First-principles data

fergusonite CeNbO4, temp. 600 K; r2SCAN+U; median mean free path of heat-carrying phonons 2.8 nm; median group velocity of heat-carrying phonons 2.7 km/s; median τ of heat-carrying phonons 1.1 ps
BaMg2Bi2 (P-3m1, trigonal), temp. 300 K; r2SCAN+rVV10; median mean free path of heat-carrying phonons 46 nm; median group velocity of heat-carrying phonons 1.5 km/s; median τ of heat-carrying phonons 33 ps
RbScO2 (P63/mmc), at 600 K; r²SCAN; median mean free path of heat-carrying phonons 7.3 nm; median group velocity of heat-carrying phonons 3.5 km/s; median τ of heat-carrying phonons 2.9 ps
NbS2Br2 (P-1, triclinic), temp. 300 K; r2SCAN+rVV10; median mean free path of heat-carrying phonons 45 nm; median group velocity of heat-carrying phonons 2.4 km/s; median τ of heat-carrying phonons 16 ps
GaAl2P3 (Cc, monoclinic), temp. 600 K; r²SCAN; median mean free path of heat-carrying phonons 150 nm; median group velocity of heat-carrying phonons 3.9 km/s; median τ of heat-carrying phonons 36 ps
Ca3Al3SbSi2O14 (P321, trigonal), temp. 300 K; r²SCAN; median mean free path of heat-carrying phonons 2.0 nm; median group velocity of heat-carrying phonons 2.2 km/s; median τ of heat-carrying phonons 0.97 ps
Ba2CoTeO6 (Fm-3m, cubic), temp. 600 K; r2SCAN+U; median mean free path of heat-carrying phonons 11 nm; median group velocity of heat-carrying phonons 2.9 km/s; median τ of heat-carrying phonons 3.6 ps
Na2ZnO2 (P2_1/c, monoclinic), temp. 300 K; r²SCAN; median mean free path of heat-carrying phonons 17 nm; median group velocity of heat-carrying phonons 2.7 km/s; median τ of heat-carrying phonons 5.5 ps